Calculated properties

When monoclinic TaMg₂N₃ (space group C2/m) is calculated with r2SCAN meta-GGA, the CBM effective mass is 0.43 m₀.
We ran r2SCAN meta-GGA on tetragonal Pr₃Si₆N₁₁ (space group P4bm) (remark: signs depend on the cell's orientation) and found that its electronic contribution to the electro-optic coefficient r13 is -0.59 pm/V, its electronic contribution to the electro-optic coefficient r33 is 0.65 pm/V and its electronic contribution to the electro-optic coefficient r51 is -0.63 pm/V.
We ran r2SCAN meta-GGA on orthorhombic RbV₂O₁₃I₃ (space group Ima2) and found that its occupation n_2p per O atom is 4.8 and its occupied O 2p band center relative to the valence band maximum is -2.54 eV.
We ran r2SCAN+rVV10 on rhombohedral ZrU₃K₄S₈ (space group R3̄m) and found that its formation energy is -1.76 eV/atom.
We ran BEEF-vdW on a sulfur substitutional on selenium (site 2 of 2) in monoclinic Ba₄Se₂IBr (space group P2/m) (site fraction 1/8) and found that its density of states within about 0.4 eV of the Fermi energy is 0.475 states/eV per atom.
We ran TASK on tetragonal TaBO₄ (space group I4₁/amd) and found that its calculated band gap is 4.62 eV.
We ran r2SCAN+rVV10 on trigonal Ge₂Sb₂Se₅ (space group P3̄m1) and found that its CBM effective mass is 0.21 m₀.
Experimentally, BN (F-43m) has a cohesive energy of 6.8 eV per atom (zincblende) and a formation enthalpy of -266.8 kJ/mol (cubic (c-BN), 298 K, fluorine combustion calorimetry). We ran the RPA on formation and cohesion (on r2SCAN's orbitals) on c-BN and found that its RPA atomization energy per atom is 6.49 eV/atom and its formation energy in the random phase approximation is -1.31 eV/atom.